## trigonal ZrHg₃Se₂Cl₆ in No. 164
r2SCAN+rVV10 results
main component V_zz of the EFG tensor at Cl: 6.55 ×10²¹ V/m²
quadrupole asymmetry parameter for chlorine: 0.37
Cl quadrupolar coupling magnitude: 12.9 MHz
Cl NQR frequency ν_NQR (highest line): 6.62 MHz